{"compound": "Al1 O4 W1", "space_group": "P21/c", "method": "r2SCAN+U", "B/G": 1.87, "speed of sound (longitudinal) [km/s]": 7.45, "shear sound velocity [km/s]": 4.16, "Debye sound velocity vD [km/s]": 4.63, "Debye temperature (ΘD) [K]": 637, "theoretical minimum κL [W/(m·K)]": 1.9}